{"formula": "TaBe", "sg": "Cmcm, #63", "xc": "DFT-r2SCAN", "energy above hull [meV/atom]": 13, "cohesive energy [eV/atom]": 6.09, "states at Fermi level [per eV per atom]": 0.60, "unenhanced Sommerfeld coefficient [mJ/(mol K²)]": 2.84, "density [g/cm³]": 12.09, "formation energy with spin-orbit coupling [eV/atom]": -0.213}
{"formula": "Pd₂AgGa", "sg": "P4/mmm, #123", "xc": "DFT-r2SCAN", "energy above hull [meV/atom]": 30, "cohesive energy [eV/atom]": 3.93, "states at Fermi level [per eV per atom]": 0.28, "unenhanced Sommerfeld coefficient [mJ/(mol K²)]": 2.68, "density [g/cm³]": 10.66}
{"formula": "Th3AuC", "sg": "Cmcm", "xc": "DFT-r2SCAN", "energy above hull [meV/atom]": 0.0, "cohesive energy [eV/atom]": 6.28, "states at Fermi level [per eV per atom]": 0.74, "unenhanced Sommerfeld coefficient [mJ/(mol K²)]": 8.70, "density [g/cm³]": 12.16, "formation energy with spin-orbit coupling [eV/atom]": -0.540}
{"formula": "Bi₃InTe₄", "sg": "I4/mmm, #139", "xc": "r2SCAN+rVV10", "energy above hull [meV/atom]": 108, "cohesive energy [eV/atom]": 2.71, "states at Fermi level [per eV per atom]": 0.49, "unenhanced Sommerfeld coefficient [mJ/(mol K²)]": 9.28, "density [g/cm³]": 7.92, "formation energy with spin-orbit coupling [eV/atom]": -0.174}
{"formula": "Sr4BiTe3", "sg": "Pm-3m", "xc": "r2SCAN+rVV10", "energy above hull [meV/atom]": 105, "cohesive energy [eV/atom]": 3.91, "states at Fermi level [per eV per atom]": 0.55, "unenhanced Sommerfeld coefficient [mJ/(mol K²)]": 10.40, "density [g/cm³]": 5.22, "formation energy with spin-orbit coupling [eV/atom]": -1.702}
{"formula": "Zr₂AsN₂", "sg": "P3̄m1, #164", "xc": "a learned potential, harmonic, on a structure that the potential relaxed and DFT didn't", "ratio of the lowest phonon gap's upper edge to its lower (1 if there is no gap) by a learned potential": 1.38, "zero-point energy by a learned potential [meV per atom]": 59.6, "vibrational entropy at 298 K by a learned potential [J/(mol K)]": 118.5}
{"formula": "B1 gallium phosphide (GaP)", "xc": "DFT-PBEsol", "mean linear thermal expansion coefficient at 300 K [10⁻⁶/K]": 19.12, "mean Grüneisen parameter at 300 K": 2.366, "heat capacity at constant pressure at 300 K [J/(mol K)]": 49.98, "entropy at 298.15 K [J/(mol K)]": 70.28, "observed": "GaP (F-43m): Grüneisen parameter 0.76 (high-temperature value, thermal expansion), standard entropy 52.33 J/(mol K) (298 K); GaP (zincblende, F-43m): linear thermal expansion coefficient 5.3 10⁻⁶/K (300 K), heat capacity 44.1 J/(mol K) (298.15 K)"}
{"formula": "V₂Pd₅Pt", "sg": "I4/mmm, #139", "xc": "PBEsol+DMFT", "remark": "not the ground state", "electronic heat capacity coefficient γ [mJ/(mol K²)]": 119.76}
{"formula": "AgNiAuF₆", "sg": "P3̄1c, #163", "xc": "r2SCAN+U", "vibrational entropy (50 K) [J/(mol K)]": 33.3, "vibrational entropy (100 K) [J/(mol K)]": 89.1, "vibrational entropy (200 K) [J/(mol K)]": 189.9, "vibrational entropy (298 K) [J/(mol K)]": 265.5, "vibrational entropy (600 K) [J/(mol K)]": 412.2, "vibrational entropy (1000 K) [J/(mol K)]": 524.7}
{"formula": "(111)-oriented Ca₂Rh₆B surface", "sg": "Fm3̄m, #225", "case": "thickness t = 4.7 Å", "xc": "PBEsol+DMFT", "electronic heat capacity coefficient γ [mJ/(mol K²)]": 30.006}
{"formula": "Ca5Pd4", "sg": "C2/m", "xc": "DFT-r2SCAN", "energy above hull [meV/atom]": 23, "cohesive energy [eV/atom]": 3.60, "states at Fermi level [per eV per atom]": 0.36, "unenhanced Sommerfeld coefficient [mJ/(mol K²)]": 7.56, "density [g/cm³]": 4.69}
{"formula": "platinum diselenide (PtSe2)", "sg": "Cmcm, #63", "xc": "DFT-r2SCAN", "energy above hull [meV/atom]": 113, "cohesive energy [eV/atom]": 3.92, "states at Fermi level [per eV per atom]": 0.30, "unenhanced Sommerfeld coefficient [mJ/(mol K²)]": 2.10, "density [g/cm³]": 9.65, "formation energy with spin-orbit coupling [eV/atom]": -0.330, "observed": "PtSe2 (P-3m1): density 9.53 g/cm³"}
{"formula": "La₃Ag₂In₄", "sg": "C2/m, #12", "xc": "DFT-r2SCAN", "energy above hull [meV/atom]": 6, "cohesive energy [eV/atom]": 3.61, "states at Fermi level [per eV per atom]": 0.52, "unenhanced Sommerfeld coefficient [mJ/(mol K²)]": 11.07, "density [g/cm³]": 7.41}
{"formula": "CoNiCu₃", "sg": "Imm2, #44", "xc": "PBEsol+DMFT", "electronic heat capacity coefficient γ [mJ/(mol K²)]": 53.75}
{"formula": "MoPbO2", "sg": "P3m1", "xc": "PBEsol+DMFT", "electronic heat capacity coefficient γ [mJ/(mol K²)]": 6.520}
{"formula": "RuIrO₄", "sg": "I4₁md, #109", "xc": "PBEsol+DMFT", "electronic heat capacity coefficient γ [mJ/(mol K²)]": 10.554}
{"formula": "PtP₂O₆", "sg": "Pmna, #53", "xc": "DFT-r2SCAN", "vibrational entropy (50 K) [J/(mol K)]": 14.4, "vibrational entropy (100 K) [J/(mol K)]": 39.6, "vibrational entropy (200 K) [J/(mol K)]": 93.6, "vibrational entropy (298 K) [J/(mol K)]": 142.2, "vibrational entropy (600 K) [J/(mol K)]": 258.3, "vibrational entropy (1000 K) [J/(mol K)]": 360.9}
{"formula": "EuSnSbO₆", "sg": "P312, #149", "xc": "DFT-r2SCAN", "vibrational entropy (50 K) [J/(mol K)]": 13.5, "vibrational entropy (100 K) [J/(mol K)]": 45.9, "vibrational entropy (200 K) [J/(mol K)]": 115.2, "vibrational entropy (298 K) [J/(mol K)]": 176.4, "vibrational entropy (600 K) [J/(mol K)]": 310.5, "vibrational entropy (1000 K) [J/(mol K)]": 419.4}
{"formula": "YMn4Ga4Al4", "sg": "I4/mmm", "xc": "DFT-r2SCAN", "energy above hull [meV/atom]": 53, "cohesive energy [eV/atom]": 3.62, "states at Fermi level [per eV per atom]": 0.46, "unenhanced Sommerfeld coefficient [mJ/(mol K²)]": 14.2, "density [g/cm³]": 5.70}
{"formula": "CeMg₂Ni₉", "sg": "R3̄m, #166", "xc": "DFT-r2SCAN", "energy above hull [meV/atom]": 0.0, "cohesive energy [eV/atom]": 4.34, "states at Fermi level [per eV per atom]": 0.74, "unenhanced Sommerfeld coefficient [mJ/(mol K²)]": 20.8, "density [g/cm³]": 7.58}
{"formula": "Ba₂PtNi₃", "sg": "R3̄m, #166", "case": "-2% uniaxial strain parallel to [0001]", "xc": "PBEsol+DMFT", "electronic heat capacity coefficient γ [mJ/(mol K²)]": 8.130}
{"formula": "V₆AuSb", "sg": "Pm3̄, #200", "xc": "DFT-r2SCAN", "energy above hull [meV/atom]": 22, "cohesive energy [eV/atom]": 4.43, "states at Fermi level [per eV per atom]": 0.43, "unenhanced Sommerfeld coefficient [mJ/(mol K²)]": 8.16, "density [g/cm³]": 8.56, "formation energy with spin-orbit coupling [eV/atom]": -0.194}
{"formula": "Na4Pd3RhO8", "sg": "C2/m", "xc": "DFT-r2SCAN", "energy above hull [meV/atom]": 42, "cohesive energy [eV/atom]": 3.92, "states at Fermi level [per eV per atom]": 0.13, "unenhanced Sommerfeld coefficient [mJ/(mol K²)]": 4.8, "density [g/cm³]": 5.64}
{"formula": "Nb₁₀Si₆C", "sg": "P3̄1m, #162", "xc": "DFT-r2SCAN", "specific heat at 300 K [J/(g K)]": 0.339, "electrons part of heat capacity [J/(mol K)]": 5}
{"formula": "Y₂HfO₅", "sg": "Pnma, #62", "xc": "DFT-r2SCAN", "vibrational entropy (50 K) [J/(mol K)]": 9.6, "vibrational entropy (100 K) [J/(mol K)]": 39.2, "vibrational entropy (200 K) [J/(mol K)]": 107.2, "vibrational entropy (298 K) [J/(mol K)]": 164.0, "vibrational entropy (600 K) [J/(mol K)]": 286.4, "vibrational entropy (1000 K) [J/(mol K)]": 384.0}
{"formula": "TiAuAl", "sg": "P6₃/mmc, #194", "xc": "PBEsol+DMFT", "electronic heat capacity coefficient γ [mJ/(mol K²)]": 12.933}
{"formula": "NdPd2As2", "sg": "I4/mmm", "xc": "DFT-r2SCAN", "energy above hull [meV/atom]": 37, "states at Fermi level [per eV per atom]": 0.28, "unenhanced Sommerfeld coefficient [mJ/(mol K²)]": 3.30, "density [g/cm³]": 8.82}
{"formula": "HfPdAs", "sg": "P-62m", "xc": "DFT-r2SCAN", "energy above hull [meV/atom]": 111, "cohesive energy [eV/atom]": 5.27, "states at Fermi level [per eV per atom]": 0.55, "unenhanced Sommerfeld coefficient [mJ/(mol K²)]": 3.87, "density [g/cm³]": 11.73, "formation energy with spin-orbit coupling [eV/atom]": -0.825}
{"formula": "LiRhIn₂", "sg": "Fm3̄m, #225", "xc": "DFT-PBEsol", "lowest optical phonon at the zone centre (negative if imaginary) [cm⁻¹]": 141.5, "mean linear thermal expansion coefficient at 300 K [10⁻⁶/K]": 15.13, "mean Grüneisen parameter at 300 K": 2.027, "heat capacity at constant pressure at 300 K [J/(mol K)]": 96.32, "entropy at 298.15 K [J/(mol K)]": 141.00}
{"formula": "SrTiTeO₆", "sg": "P312, #149", "xc": "DFT-r2SCAN", "vibrational entropy (50 K) [J/(mol K)]": 13.5, "vibrational entropy (100 K) [J/(mol K)]": 45.9, "vibrational entropy (200 K) [J/(mol K)]": 112.5, "vibrational entropy (298 K) [J/(mol K)]": 171.9, "vibrational entropy (600 K) [J/(mol K)]": 303.3, "vibrational entropy (1000 K) [J/(mol K)]": 412.2}
{"formula": "B2 ScRh", "xc": "DFT-PBEsol", "mean linear thermal expansion coefficient at 300 K [10⁻⁶/K]": 8.712, "mean Grüneisen parameter at 300 K": 1.691, "heat capacity at constant pressure at 300 K [J/(mol K)]": 47.26, "entropy at 298.15 K [J/(mol K)]": 62.08}
{"formula": "copper(III) fluoride (CuF3)", "sg": "R3̄c, #167", "xc": "DFT-r2SCAN", "vibrational entropy (50 K) [J/(mol K)]": 3.6, "vibrational entropy (100 K) [J/(mol K)]": 17.6, "vibrational entropy (200 K) [J/(mol K)]": 52.4, "vibrational entropy (298 K) [J/(mol K)]": 82.0, "vibrational entropy (600 K) [J/(mol K)]": 144.0, "vibrational entropy (1000 K) [J/(mol K)]": 193.6}